Simulation summary

Q: What does AM05 give for Cu2InAlS4 (space group No. 121) (-4.5% [001] uniaxial strain)?
A: The lowest q = 0 optical phonon frequency ν_opt (minus sign if imaginary) is 67.75 cm-1.

Task: estimate the r²SCAN result for FrRb(O2)2 (space group No. 12).
Answer: E_above_hull 4 meV atom⁻¹, density ρ 4.61 g/cm^3 and formation energy per atom including spin-orbit coupling -0.909 eV per atom

Q: What does LDA give for AuNbN2 (space group R-3m) (remark: without LO-TO splitting)?
A: The highest phonon wavenumber at q = 0 (without LO–TO splitting) is 759 cm-1.

Q: What does r²SCAN give for CuMnVS4 (space group No. 74) (absolute temperature 300 K) (remark: metallic, and in good metals electrons carry most of the heat; the lattice part leaves out scattering by electrons, so may be too high)?
A: The κL along a in a single 100 nm grain is 3.0 W/(m·K), the κL ∥ b (within one 100 nm grain) is 3.3 W/(m·K) and the lattice thermal conductivity κL of an individual 100 nm crystallite along the c axis is 3.5 W/(m·K).

Q: What does r2SCAN+rVV10 give for C5H4AgN5O4 (space group No. 14)?
A: The number of electrons in occupied 2p states per N atom is 3.0, the occupied N 2p band center relative to the valence band maximum is -5.83 eV, the number of electrons in occupied 1s states per H atom is 0.6 and the occupied H 1s band center relative to the valence band maximum is -7.27 eV.

Task: estimate the r2SCAN+U+rVV10 shifted to the HSE06 gap result for Mn5VCl12 (space group No. 12).
Answer: refractive index extrapolated to infinite wavelength 1.83, electronic dielectric constant 3.33, real part of the complex refractive index at 589 nm 1.86, birefringence Δn at long wavelengths 0.054, birefringence Δn at 589 nm 0.060 and Abbe number Vd 39

Q: What does HSE give for LaYO2(O2) (space group No. 8)?
A: The theoretical band gap is 5.5 eV.

Task: estimate the HSE06 with spin–orbit coupling result for electrons in gamma-TeO2 (space group P212121).
Answer: thermopower at 600 K for a doping level of 1e+18 cm⁻³ -622 μV K⁻¹, thermopower at 600 K for a doping level of 1e+19 cm⁻³ -424 μV K⁻¹, thermopower at 600 K for a doping level of 1e+20 cm⁻³ -236 μV K⁻¹ and thermopower at 600 K for a doping level of 1e+21 cm⁻³ -88 μV K⁻¹